[DFT (r2SCAN)] Nb2VIr (space group Ama2): hyperbolic spectral bandwidth Δ(ħω) = 0.00 eV, mean ε2 over 800–2500 nm (interband only, no Drude term) = 63
[DFT (r2SCAN)] monoclinic Mg4In3Ga2 (space group No. 12): hyperbolic spectral bandwidth Δ(ħω) = 0.00 eV, mean ε2 over 800–2500 nm (interband only, no Drude term) = 68
[DFT (r2SCAN)] orthorhombic Rh3Pt3Sn2 (space group No. 47): hyperbolic spectral bandwidth Δ(ħω) = 0.00 eV, mean ε2 over 800–2500 nm (interband only, no Drude term) = 32
[r2SCAN+rVV10] tetragonal Sr2PdPt3Bi4 (space group No. 115): hyperbolic spectral bandwidth Δ(ħω) = 0.00 eV, mean ε2 over 800–2500 nm (interband only, no Drude term) = 32
[DFT (r2SCAN)] ErAuIn (space group P-62m): hyperbolic spectral bandwidth Δ(ħω) = 0.31 eV, mean ε2 over 800–2500 nm (interband only, no Drude term) = 26
[DFT (r2SCAN)] La2Pd2Cu (space group Immm): hyperbolic spectral bandwidth Δ(ħω) = 0.00 eV, mean ε2 over 800–2500 nm (interband only, no Drude term) = 32
[DFT (r2SCAN)] CaNi2Si (space group Cmcm): hyperbolic spectral bandwidth Δ(ħω) = 0.12 eV, mean ε2 over 800–2500 nm (interband only, no Drude term) = 19
[DFT (r2SCAN)] HfNb2C3 (space group Immm): hyperbolic spectral bandwidth Δ(ħω) = 0.00 eV, mean ε2 over 800–2500 nm (interband only, no Drude term) = 20
[DFT (r2SCAN)] Y2Ni3B6 (space group Cmmm): hyperbolic spectral bandwidth Δ(ħω) = 0.00 eV, mean ε2 over 800–2500 nm (interband only, no Drude term) = 36
[DFT (r2SCAN)] rhombohedral BaAuAl2 (space group No. 166): hyperbolic spectral bandwidth Δ(ħω) = 0.00 eV, mean ε2 over 800–2500 nm (interband only, no Drude term) = 19
[r2SCAN+rVV10] trigonal CrTeS (space group No. 156): hyperbolic spectral bandwidth Δ(ħω) = 0.19 eV, mean ε2 over 800–2500 nm (interband only, no Drude term) = 13
[DFT (r2SCAN)] orthorhombic NbPd6Au5 (space group No. 65): hyperbolic spectral bandwidth Δ(ħω) = 0.00 eV, mean ε2 over 800–2500 nm (interband only, no Drude term) = 45
[DFT (r2SCAN)] Mg3Zn3Al8 (space group Immm): hyperbolic spectral bandwidth Δ(ħω) = 0.00 eV, mean ε2 over 800–2500 nm (interband only, no Drude term) = 73
[DFT (r2SCAN)] Zr6CoZn (space group I4/mmm): hyperbolic spectral bandwidth Δ(ħω) = 0.00 eV, mean ε2 over 800–2500 nm (interband only, no Drude term) = 45
[DFT (r2SCAN)] monoclinic LaRhZn3 (space group No. 11): hyperbolic spectral bandwidth Δ(ħω) = 0.00 eV, mean ε2 over 800–2500 nm (interband only, no Drude term) = 37
[DFT (r2SCAN)] hexagonal HfTiAs2 (space group No. 187): hyperbolic spectral bandwidth Δ(ħω) = 0.00 eV, mean ε2 over 800–2500 nm (interband only, no Drude term) = 38
[DFT (r2SCAN)] tetragonal Ba2AuZn7 (space group No. 115): hyperbolic spectral bandwidth Δ(ħω) = 0.00 eV, mean ε2 over 800–2500 nm (interband only, no Drude term) = 41
[DFT (r2SCAN)] tetragonal SrCu6Sn2 (space group No. 123): hyperbolic spectral bandwidth Δ(ħω) = 0.00 eV, mean ε2 over 800–2500 nm (interband only, no Drude term) = 33
[DFT (r2SCAN)] tetragonal CaPtAuIn2 (space group No. 129): hyperbolic spectral bandwidth Δ(ħω) = 0.00 eV, mean ε2 over 800–2500 nm (interband only, no Drude term) = 44
[DFT (r2SCAN)] tetragonal ScNiPt4Ga2 (space group No. 123): hyperbolic spectral bandwidth Δ(ħω) = 0.00 eV, mean ε2 over 800–2500 nm (interband only, no Drude term) = 35
[DFT (r2SCAN)] ScGaGe (space group Cmmm): hyperbolic spectral bandwidth Δ(ħω) = 0.00 eV, mean ε2 over 800–2500 nm (interband only, no Drude term) = 48
[DFT (r2SCAN)] tetragonal Zr2CN (space group No. 123): hyperbolic spectral bandwidth Δ(ħω) = 0.00 eV, mean ε2 over 800–2500 nm (interband only, no Drude term) = 12
[DFT (r2SCAN)] tetragonal BaNiPdSb2 (space group No. 119): hyperbolic spectral bandwidth Δ(ħω) = 0.00 eV, mean ε2 over 800–2500 nm (interband only, no Drude term) = 16
[DFT (r2SCAN)] rhombohedral Y8CSe3S3 (space group No. 166): hyperbolic spectral bandwidth Δ(ħω) = 0.00 eV, mean ε2 over 800–2500 nm (interband only, no Drude term) = 25